Simulation summary

Formula & Symmetry & System & Functional & Remark & Result \\
\hline
Mn$_3$Sc$_3$Se$_8$ (manganese scandium selenide) & #166 & - & DFT (r2SCAN) & - & in-plane (ab) hole effective mass 1.5 m_e; c-axis hole effective mass 1.2 m_e \\
a-(B$_2$O$_3$)$_{0.52}$(P$_2$O$_5$)$_{0.22}$(Al$_2$O$_3$)$_{0.18}$(Li$_2$O)$_{0.08}$ & - & - & r²SCAN with HSE06's shift & a learned potential made the glass & computed E$_g$ (Tauc) 7.605 eV; refractive index (633 nm) 1.498 \\
BaRa3Pd2O6 & C2 & - & hybrid DFT (HSE06) & - & E$_{form}$ -1.9 eV per atom \\
Mn$_3$Au$_5$ intermetallic & #65 & at 6 gigapascals & PET-OMat-S (machine-learned potential) & - & mean atomic volume 16 Å³/atom \\
W$_3$VSe$_8$ (tungsten vanadium selenide) & #187 & (10$\bar{1}$0)-plane biaxial strain: +1.6%, cell clamped out of plane & HSE06+D3(BJ) & - & highest spin magnetic moment among all atomic sites 1.292 μ_B \\
lanthanum arsenate (LaAsO$_4$) & #141 & constrained to the LaVO$_4$ lattice & DFT (r2SCAN) & - & mean NN distance 1.827 angstrom; average nearest-neighbor distance at the 4-coordinate As site 1.695 angstrom \\
Ba$_3$Ca$_2$Au$_4$Zn$_2$ intermetallic & #164 & - & DFT (r2SCAN) & - & Ba-5d N(E$_F$) per eV per Ba atom 0.78; Ca-3d N(E$_F$) per eV per Ca atom 0.31; Au-5d N(E$_F$) per eV per Au atom 0.033; Zn-3d N(E$_F$) per eV per Zn atom 0.004 \\
TiP$_4$ (titanium phosphide) & #12 & constrained to the VP$_4$ lattice & DFT (r2SCAN) & - & mean NN distance 2.208 angstrom; average nearest-neighbor distance at the 6-coordinate Ti site 2.396 angstrom \\